First-principles data

Crystal & Space group & Theory & Result & experiment \\
\hline
wolframite-type InNbO₄ & - & r2SCAN & mean electronic permittivity 4.80; mean static permittivity 19.5; mean polar phonon 76 meV; mean phonon 45 meV & - \\
pyrochlore Sc2Si2O7 & Fd-3m & r2SCAN & mean electronic permittivity 4.10; mean static permittivity 20.5; mean polar phonon 83 meV; mean phonon 60 meV & - \\
tetragonal Ge₃Ru₂ & - & r2SCAN & mean electronic permittivity 23.10 & - \\
MoO₃ & Cmcm & r2SCAN+rVV10 and r2SCAN & mean electronic permittivity 7.31 & MoO3 (Pnma): electronic permittivity 5.31 \\
BaSrTi2O6 & I4mm & r2SCAN & mean electronic permittivity 5.50 & Ba0.5Sr0.5TiO3 (alloy, Pm-3m): electronic permittivity 5.37 (298 K, square of refractive index, film deposited at 0% OMR, refractive index squared) \\
Se₂Te & R3̄m & r2SCAN+rVV10 and r2SCAN & mean electronic permittivity 15.93 & - \\
BN & P6₃/mmc & r2SCAN+rVV10 and r2SCAN & mean electronic permittivity 3.64 & electronic permittivity 4.95 (hexagonal, along a) \\